Simulation summary

- rock-salt ZnS (Fm-3m): HSE06 volume of the unit cell (Z = 4) 130.9 Å³
- Bi2CuK4Rb (R-3m, no. 166): PET-MAD-S 1.6 (machine-learned potential) conventional cell volume (hexagonal axes, Z = 3) 910.8 Å³
- NiNbSi (P-62m, no. 189): PBEsol volume of the unit cell (Z = 3) 119.7 Å³, volume per atom 13.29 Å³
- Cr4MgS8 (F-43m, no. 216): r²SCAN unit-cell volume (52 atoms) 978.1 Å³
- PtLaBr (P213, no. 198): r²SCAN conventional cell volume 356.4 Å³, number of atoms in the cell 12
- Sn3Au7Pd2 (P3m1, no. 156): PBEsol unit cell volume (Z = 1) 214.8 Å³
- Mg2B (P-3m1, no. 164): r²SCAN cell volume 94.98 Å³, number of formula units Z 2
- Ni2PdPt2Co3 (Pmmm, no. 47): SevenNet-0 (machine-learned potential) volume of the unit cell 102.4 Å³, number of formula units Z 1, volume per atom 12.80 Å³